Simulation summary

formula	symmetry	functional	PDOS(E_F) of tungsten 5d orbitals per eV per atom of W	PDOS(E_F) of iron 3d orbitals per eV per atom of Fe	PDOS(E_F) of germanium 4s orbitals per eV per atom of Ge	PDOS(E_F) of germanium 4p orbitals per eV per atom of Ge
Fe4 Ge1 W1	Imma, orthorhombic	r2SCAN meta-GGA	0.61	0.48	0.024	0.12